{"formula": "a-Al0.75P0.25O1.75", "xc": "r²SCAN+rVV10", "remark": "a learned potential made the glass", "density [g/cm³]": 2.92}
{"formula": "Tl2CdPuSe4", "sg": "P2/m", "xc": "r²SCAN+rVV10", "volume [Å³/atom]": 28}
{"formula": "CsFeMo2O8", "sg": "P-3", "xc": "r²SCAN+U and HSE06", "static dielectric constant": 8}
{"formula": "Sc9HfIn2", "sg": "P4/mmm", "xc": "r2SCAN", "states at the Fermi level per eV per atom of its element (Sc 3d)": 0.71, "states at the Fermi level per eV per atom of its element (Hf 5d)": 0.93, "states at the Fermi level per eV per atom of its element (In 5s)": 0.012, "states at the Fermi level per eV per atom of its element (In 5p)": 0.20}
{"formula": "Sn2O(CN2)", "sg": "Pccn", "xc": "r2SCAN", "distance to the next valence band [eV]": 0.50}
{"formula": "NiPd6Ga", "sg": "Cmmm", "xc": "r2SCAN", "nearest neighbours (Pd–Ga) [Å]": 2.51, "nearest neighbours (Ni–Pd) [Å]": 2.57}
{"formula": "Pd2B", "sg": "I4/mcm", "case": "on the lattice of Co2B", "xc": "HSE06", "bulk modulus [GPa]": 825}
{"formula": "Na2PuSnCl8", "sg": "P2/m", "xc": "r²SCAN+U", "mean Bader basin volume (Na) [Å³]": 9.4, "mean Bader basin volume (Pu) [Å³]": 20.9, "mean Bader basin volume (Sn) [Å³]": 17.1, "mean Bader basin volume (Cl) [Å³]": 34.6}
{"formula": "Hf6MnSn2", "sg": "P-62m", "xc": "r2SCAN", "mean field temperature [K]": 525, "Curie Weiss temperature [K]": 525, "magnon bandwidth [meV]": 215}
{"formula": "(210) rock-salt LaN surface", "sg": "Fm-3m", "case": "LaN-terminated, with LaN beneath, from the bulk band edges", "xc": "HSE06", "surface electron affinity [eV]": 2.3}
{"formula": "In5PSb4", "sg": "R3m", "case": "under biaxial strain of +3% in the (0001) plane, other dimensions fixed", "xc": "MACE-MPA-0 (machine-learned potential)", "lowest optical phonon at the zone centre (negative if imaginary) [cm⁻¹]": 27.07}
{"formula": "MoAu3Ni", "sg": "C2/c", "xc": "r2SCAN", "density [g/cm³]": 15.73, "mean distance to the nearest neighbour [Å]": 2.649, "lattice constant a [Å]": 4.867, "lattice constant b [Å]": 13.84, "lattice constant c [Å]": 4.864, "β of the conventional cell [°]": 106.0}
{"formula": "BaEuAg2P2", "sg": "P-3m1", "xc": "r2SCAN", "theoretical whole band gap of the insulating spin [eV]": 0.48}
{"formula": "Ag2Cu3Cl8", "sg": "P-1", "xc": "r²SCAN shifted to the HSE06 gap", "theoretical onset above band gap [eV]": 0.26, "onset of direct absorption at 10 per μm [eV]": 2.42, "direct absorption at 589 nm [per μm]": 1.8, "efficiency of an ideal solar cell 0.5 μm thick by direct absorption [%]": 21.5}
{"formula": "CuMgVO4", "sg": "Cmcm", "xc": "r2SCAN", "volume [Å³/atom]": 11}
{"formula": "Ti2AlSn", "sg": "P4/mmm", "xc": "r2SCAN", "colour CIELAB (L*)": 73, "colour CIELAB (a*)": 1, "colour CIELAB (b*)": 1, "colour CIELAB (C*)": 2}
{"formula": "Na5Li3Br8", "sg": "R-3m", "xc": "HSE06", "theoretical band gap [eV]": 5.6}
{"formula": "Sr2PdIn3", "sg": "Cm", "xc": "r2SCAN", "remark": "metallic, and in good metals electrons carry most of the heat", "electronic thermal conductivity by Wiedemann Franz at 300 K [W/(m K)]": 24, "bulk over shear modulus": 2.15, "longitudinal sound speed [km/s]": 3.45, "transverse sound speed [km/s]": 1.85, "mean sound speed [km/s]": 2.07, "Debye temperature [K]": 203, "minimum lattice thermal conductivity [W/(m K)]": 0.43}
{"formula": "Mg3ZnO4", "sg": "Pmma", "xc": "HSE06", "formation energy [eV/atom]": -2.5}
{"formula": "Mn3FeGe2", "sg": "Amm2", "case": "(013) surface, no spin", "xc": "r²SCAN+rVV10", "surface energy [J/m2]": 1.6}
{"formula": "YCu2O4", "sg": "I4_1/a", "case": "under biaxial strain of +3% in the (001) plane", "xc": "r2SCAN", "volume [Å³/atom]": 11}
{"formula": "I-42d CuInTe2(110) on P-4m2 InGaSb2(112) [zincblende (110)], fit 2", "xc": "r²SCAN+rVV10 with dielectric-dependent hybrid r²SCAN band edges", "remark": "not checked against measurements", "valence offset (film less substrate) [eV]": -0.33, "conduction offset (film less substrate) [eV]": 0.39}
{"formula": "AgAlSeS", "sg": "I2_12_12_1", "xc": "PBEsol", "highest zone-centre vibration of the computed cell [cm⁻¹]": 420.4, "energy of mixing from AgAlSe2 and AgAlS2 in the I-42d structure [meV/atom]": 5.188}
{"formula": "low albite (NaAlSi3O8)", "case": "conduction electrons", "xc": "HSE06+SOC", "Seebeck coefficient at 300 K (doping 1e+18 per cm³) [μV/K]": -401, "Seebeck coefficient at 300 K (doping 1e+19 per cm³) [μV/K]": -211, "Seebeck coefficient at 300 K (doping 1e+20 per cm³) [μV/K]": -68}
{"formula": "wurtsalt ZnZrN2", "sg": "P3m1", "case": "N on Zn's site, in equilibrium with the phases into which the crystal would decompose", "xc": "r²SCAN with HSE06 band edges", "formation energy with Fermi level at valence band top (charge +2) [eV]": 2.35, "formation energy with Fermi level at valence band top (charge -1) [eV]": 6.14, "formation energy with Fermi level at valence band top (charge -2) [eV]": 8.05, "formation energy with Fermi level at valence band top (charge -3) [eV]": 10.05}
{"formula": "BaCaFe4O8", "sg": "P-31m", "xc": "r²SCAN+U", "mean on site force constant (Ba) [N/m]": 64, "mean on site force constant (Ca) [N/m]": 130, "mean on site force constant (Fe) [N/m]": 350, "mean on site force constant (O) [N/m]": 201}
{"formula": "SrSiO3", "sg": "Pm-3m", "case": "lanthanum substituting for strontium, site fraction 1/8", "xc": "TASK", "theoretical widest gap near the Fermi level [eV]": 4.774, "theoretical gap between filled and empty levels [eV]": 0.000}
{"formula": "LiCu2InTiSe4", "sg": "P-42m", "xc": "r2SCAN", "electron effective mass [m_e]": 0.88}
{"formula": "CuAlSe2", "sg": "P4_2/m", "xc": "r2SCAN", "electron effective mass [m_e]": 0.52}
{"formula": "Al3NP2", "sg": "Imm2", "xc": "SevenNet-0+D3(BJ) (machine-learned potential)", "formation energy [eV/atom]": -0.7}
{"formula": "CoPtGa2O6", "sg": "Pna2_1", "xc": "r²SCAN+U", "magnetic moment [μB/atom]": 0.0}
{"formula": "Rb2LiCrI6", "sg": "P-3m1", "case": "under biaxial strain of -0.75% in the (0001) plane", "xc": "MS0", "magnetic moment [μB/atom]": 0.3}